Simulation summary

DFT (r2SCAN) predicts that LiAl4O5(OH)3 (space group R3m) has a hydrostatic piezoelectric strain constant of 25.9 pC/N, a minimum principal converse piezoelectric coefficient d with the field along the polar axis of 2.5 pC/N, a largest shear piezoelectric strain constant of 14.0 pC/N and a max. thickness-shear k² of 20.8 %.
r²SCAN+rVV10 gives MgCd2Te3 (space group Cc) a hydrostatic piezoelectric strain constant of 0.0 pC/N, a largest shear piezoelectric strain constant of 6.1 pC/N and a max. thickness-shear k² of 0.86 %.